First-principles data

Calculations on Mg3Pd4Ag (space group R-3m, rhombohedral) with r²SCAN yield an imaginary part of the interband dielectric function at 0.5 eV of 76, an imaginary part of the interband dielectric function at 0.75 eV of 33, an imaginary part of the interband dielectric function at 1 eV of 18, an imaginary part of the interband dielectric function at 1.25 eV of 11, an imaginary part of the interband dielectric function at 1.5 eV of 11 and an imaginary part of the interband dielectric function at 2 eV of 11.
Calculations on Lu2ZnSi (space group P4/mmm) with r²SCAN yield a formation energy per atom of -0.5 eV atom⁻¹.